Simulation summary

Crystal	Symmetry	System	Method	Result	expt.
Eu2YbWO6	C2/m	-	r2SCAN+U	energy above hull 3 meV/atom; states at Fermi level 1.05 per eV per atom; unenhanced Sommerfeld coefficient 24.6 mJ/(mol K²); density 9.18 g/cm³; states at Fermi level with spin-orbit coupling 1.41 per eV per atom	-
Y4AsTe2Se	P2/m, no. 10	-	r2SCAN+rVV10	energy above hull 18 meV/atom; cohesive energy 5.32 eV/atom; states at Fermi level 0.37 per eV per atom; unenhanced Sommerfeld coefficient 6.96 mJ/(mol K²); density 5.99 g/cm³; formation energy with spin-orbit coupling -1.796 eV/atom	-
Y3Sc3CuTe2	P-62m	-	DFT-r2SCAN	energy above hull 12 meV/atom; cohesive energy 4.41 eV/atom; states at Fermi level 1.07 per eV per atom; unenhanced Sommerfeld coefficient 22.59 mJ/(mol K²); density 5.41 g/cm³; formation energy with spin-orbit coupling -0.756 eV/atom	-
Ga5CoRh4	P4/mmm, no. 123	-	PBEsol+DMFT	electronic heat capacity coefficient γ 11.34 mJ/(mol K²)	-
manganese metal (Mn)	R3c, no. 161	-	DFT-r2SCAN	energy above hull 64 meV/atom; cohesive energy 3.16 eV/atom; states at Fermi level 0.55 per eV per atom; unenhanced Sommerfeld coefficient 1.30 mJ/(mol K²); density 6.38 g/cm³	Mn (I-43m): cohesive energy = 281 kJ/mol (atomisation enthalpy); Mn (body-centred cubic): density = 7.43 g/cm³; Mn (cubic): Sommerfeld coefficient = 14 mJ/(mol K²)
V2Ti2NiN3	P2_1/m, no. 11	-	PET-OMat, harmonic, on a structure that the potential relaxed and DFT didn't	ratio of the lowest phonon gap's upper edge to its lower (1 if there is no gap) by a learned potential 1.17; zero-point energy by a learned potential 63.0 meV per atom; vibrational entropy at 298 K by a learned potential 154.4 J/(mol K)	-
IrRuW2	C2/m, no. 12	-	PBEsol+DMFT	electronic heat capacity coefficient γ 7.696 mJ/(mol K²)	-
PtVSe4	C2/m, no. 12	-	PBEsol+DMFT	electronic heat capacity coefficient γ 40.302 mJ/(mol K²)	-
BeCdTe2	Pna2_1, no. 33	-	r2SCAN+rVV10	isochoric heat capacity (50 K) 38.8 J/(mol K); isochoric heat capacity (100 K) 63.2 J/(mol K); isochoric heat capacity (200 K) 82.8 J/(mol K); isochoric heat capacity (298 K) 90.8 J/(mol K); isochoric heat capacity (600 K) 97.2 J/(mol K); isochoric heat capacity (1000 K) 98.8 J/(mol K)	-
Ca2MgZnBi4	I-4m2	-	r2SCAN+rVV10	energy above hull 35 meV/atom; cohesive energy 2.82 eV/atom; states at Fermi level 0.19 per eV per atom; unenhanced Sommerfeld coefficient 3.60 mJ/(mol K²); density 7.39 g/cm³; formation energy with spin-orbit coupling -0.539 eV/atom	-
TiV2	-	(110) film, about 9 Å thick, with Hf for the outermost Ti	PBEsol+DMFT	electronic heat capacity coefficient γ 12.327 mJ/(mol K²)	-
Al2NiSc	Cmcm, no. 63	(001) face, 6.6 Å slab	PBEsol+DMFT	electronic heat capacity coefficient γ 8.556 mJ/(mol K²)	-
InRhIrTi	I-4m2, no. 119	(001) in-plane biaxial strain of -1%	PBEsol+DMFT	electronic heat capacity coefficient γ 3.132 mJ/(mol K²)	-
Bi4Pt	I4_1/a, no. 88	-	r2SCAN+rVV10	energy above hull 116 meV/atom; cohesive energy 3.31 eV/atom; states at Fermi level 0.46 per eV per atom; unenhanced Sommerfeld coefficient 5.45 mJ/(mol K²); density 11.93 g/cm³; formation energy with spin-orbit coupling 0.010 eV/atom	-
NiCoBaGe2	I-4m2, no. 119	-	DFT-r2SCAN	energy above hull 30 meV/atom; cohesive energy 4.26 eV/atom; states at Fermi level 0.40 per eV per atom; unenhanced Sommerfeld coefficient 4.65 mJ/(mol K²); density 6.56 g/cm³	-
Al5Fe3	P4/mmm, no. 123	(110) face, 6.2 Å slab	PBEsol+DMFT	electronic heat capacity coefficient γ 75.312 mJ/(mol K²)	-